Calculated properties

CdZr3N (space group Pmmm) was studied in GAM, where its unit cell volume equals 95.57 Å³ and its number of atoms in the cell equals 5.

Within rev-vdW-DF2, B2NAs (space group P-3m1) is found to have a unit cell volume (Z = 1) of 38.84 Å³.

Within LAK, PtNi3Al4 (space group Im-3m) is found to have a unit cell volume of 204.3 Å³ and a number of atoms in the cell of 16.

CoMn2ReO6 (space group P21/c) was studied in r²SCAN+U, where its unit cell volume (20 atoms) equals 213.0 Å³.

Within r2SCAN, BaZrWN4 (space group Pna2_1) is found to have a unit cell volume (28 atoms) of 513.2 Å³ and a volume per atom of 18.33 Å³.

Ba2CaSeO6 (space group Fm-3m) was studied in PBEsol, where its unit cell volume equals 542.8 Å³ and its number of atoms in the cell equals 40.

Within r2SCAN, Mg2VPt3 (space group P4/mmm) is found to have a unit cell volume (6 atoms) of 90.96 Å³ and a volume per atom of 15.16 Å³.

Ge2BiSbSe6 (space group R3) was studied in HSE06+D3(BJ), where its unit cell volume (hexagonal axes) equals 769.3 Å³, its number of formula units Z equals 3 and its volume per atom equals 25.64 Å³.

ScTcRuSb (space group F-43m) was studied in r2SCAN, where its unit cell volume equals 260.8 Å³ and its number of atoms in the cell equals 16.

Within PBEsol, Tl2Cu2HfSe4 (space group C2/m) is found to have a unit cell volume of 402.7 Å³, a number of formula units Z of 2 and a volume per atom of 22.37 Å³.

Sc4VP5 (space group Immm) was studied in r2SCAN, where its unit cell volume (Z = 2) equals 361.0 Å³.

Within r2SCAN, Rb2RhNp3O12 (space group P-1) is found to have a unit cell volume (18 atoms) of 312.3 Å³ and a volume per atom of 17.35 Å³.

Within PBEsol, K5AgS3 (space group P-62m) is found to have a unit cell volume (Z = 1) of 288.3 Å³.

Na2MnV2O7 (space group P-42_1m) was studied in PBE+U, where its unit cell volume equals 383.5 Å³, its number of atoms in the cell equals 24 and its volume per atom equals 15.98 Å³.

Within r²SCAN+rVV10, Sr2In2Bi3 (space group C2/m) is found to have a unit cell volume of 965.2 Å³ and a number of atoms in the cell of 28.

B1 lead selenide was studied in SCAN, where its unit cell volume equals 233.2 Å³, its number of atoms in the cell equals 8 and its volume per atom equals 29.16 Å³.

WO3 (space group R-3m) was studied in PBEsol, where its unit cell volume (hexagonal axes) equals 165.7 Å³ and its number of atoms in the cell equals 12.

ordered Mg0.5Zn0.5Hf0.25Zr1.75 (space group I4mm) was studied in MS1, where its unit cell volume (24 atoms) equals 519.8 Å³.

CrNi7 (space group P4/mmm) was studied in MEAM (force field), where its unit cell volume (8 atoms) equals 88.16 Å³ and its volume per atom equals 11.02 Å³.

AgCd2InSe4 (space group I-42m) was studied in AM05, where its unit cell volume (Z = 2) equals 450.0 Å³ and its volume per atom equals 28.12 Å³.

Within r2SCAN, Cu2MgSiSe4 (space group I-4) is found to have a unit cell volume (Z = 2) of 351.7 Å³.

Tl2FeFCl3 (space group Immm) was studied in vdW-DF2 (remark: not the ground state), where its unit cell volume equals 363.4 Å³ and its number of atoms in the cell equals 14.

Mg5Cd (space group Amm2) was studied in BLYP, where its unit cell volume (12 atoms) equals 274.8 Å³ and its volume per atom equals 22.90 Å³.

Within SevenNet-0 (machine-learned potential), Ni12AlBi3 (space group P4/mmm) is found to have a unit cell volume (Z = 1) of 212.0 Å³ and a volume per atom of 13.25 Å³.